compound; space group; method; result
titanium beryllium zinc boride Ti4Be2ZnB4; Cmmm; PBEsol; net spin moment 0.00 μB/atom
Hf3Ni2Si3; Cmcm; r2SCAN; "shear modulus 103 GPa; Young's modulus 258 GPa"